Computed values

formula & space group & method & result \\
\hline
intermetallic Sc$_2$Mg$_2$Ni & No. 139 & r2SCAN & unit cell volume 201.0 Å³; number of atoms in the cell 10 \\
GaRhS3 & Pnma & r2SCAN & cell volume V 417.8 Å³; number of formula units Z 4 \\
intermetallic Fe$_3$Co$_2$ & No. 69 & EAM (force field) & unit cell volume 228.5 Å³; number of atoms in the cell 20 \\
intermetallic Sr$_3$La & No. 187 & r2SCAN & unit cell volume (4 atoms) 204.3 Å³ \\
zirconium titanium nitride Zr$_2$TiN$_4$ & No. 62 & HSEsol & unit-cell volume (Z = 4) 314.7 Å³; volume per atom 11.24 Å³ \\
C5H4BrNO & Pna21 & r2SCAN+rVV10 & unit cell volume (48 atoms) 554.9 Å³; volume per atom 11.56 Å³ \\
Cs2PbMgTe4 & I-42m & r2SCAN+rVV10 & unit cell volume (Z = 2) 625.9 Å³; volume per atom 39.12 Å³ \\
Li3PS4 & I-43m & PBE & conventional cell volume (16 atoms) 288.0 Å³ \\
Hf2TiWNi2Si6 & Cm & SevenNet-0 (machine-learned potential) & unit cell volume (24 atoms) 365.7 Å³; volume per atom 15.24 Å³ \\
La3FeAl3Si2 & P-62m & PBEsol & volume of the conventional unit cell 187.0 Å³; number of formula units Z 1 \\
copper iridium oxide Cu$_3$Ir$_4$O$_{12}$ & No. 204 & r2SCAN & unit cell volume (Z = 2) 400.5 Å³; volume per atom 10.54 Å³ \\
intermetallic YbZr$_3$Cu$_2$ & No. 123 & PBE & unit-cell volume 122.8 Å³; number of atoms in the cell 6 \\